4H-SiC with aluminum and germanium doping concentrations of 10^19.6 and 10^19 cm^-3, respectively, grown at 2000 °C and anion share 1 by HSE06 with charged-cell correction -> acceptor ionization energy E_A 0.213 eV
NaF (P6_3/mmc, no. 194) by TASK -> excess of the minimum direct energy gap over E_g (DFT, TASK functional) 0.00 eV
ScInF6 (P-31c, no. 163) by GGA-PBE -> formation energy per atom -3.2 eV/atom
Li3Cr2O5 (C2, no. 5) by r²SCAN+U (remark: the magnetic order is undecided) -> magnetization M 0.5 Bohr magnetons per atom
LiCaF3 (Pm-3m, no. 221) by GGA-PBEsol -> lowest zone-center optical phonon frequency (negative if imaginary) -77.23 cm^-1
TiWSi4 (F222) by GGA-PBE -> density of states within about 0.2 eV of the Fermi energy 0.332 states/eV per atom
GdNiGa (P-62m, no. 189) by r²SCAN -> average volume per atom 18 Å^3/atom
C (R-3m, no. 166), (0001) plane strained biaxially by -1.2% by rev-vdW-DF2 -> energy difference ΔE with respect to the unstrained lattice 10.83 meV atom⁻¹, average in-plane stress (tensile positive) -15.61 GPa